1. NiFeO2F (P-1), start: HSE06: G0W0@HSE06 E$_g$ (G0W0/HSE06) 3.69 eV, minimum spin-conserving direct band gap (HSE06+G0W0) 3.90 eV, exchange splitting of the conduction band minimum from G0W0 on top of HSE06 1.93 eV, exchange splitting of the valence band maximum from G0W0 on top of HSE06 0.16 eV
2. F$_6$MnNi (R$\bar{3}$), start: HSE06: G0W0@HSE06 E$_g$ (G0W0/HSE06) 5.06 eV, minimum spin-conserving direct band gap (HSE06+G0W0) 5.74 eV, exchange splitting of the conduction band minimum from G0W0 on top of HSE06 0.64 eV, exchange splitting of the valence band maximum from G0W0 on top of HSE06 0.70 eV